Calculated properties

crystal; symmetry; method; remark; result
MnPd3In2; P4/mmm; r2SCAN; -; magnetic moment per formula unit 0.00 μB
CuZn2AlSi2O8; #146; HSE06; -; total spin moment 0.00 μB per formula unit
PbIF; P4/nmm; vdW-DF3-opt2; -; total magnetic moment 0.00 μB/formula unit
Lu3BiMo2O12; P21/c; r2SCAN+U; -; net moment 0.00 μB/formula unit
LiPmF4; I41/a; r2SCAN; 4f moments left out; magnetic moment per formula unit 0.00 μB
Zn4SeS3; #25; r2SCAN+rVV10; -; magnetic moment 0.00 μB per formula unit
C15 PuPt2; -; r2SCAN; -; magnetic moment 5.26 μB per formula unit
L12 Ni3Pt; Pm-3m; LDA; -; total spin moment per formula unit 1.85 μB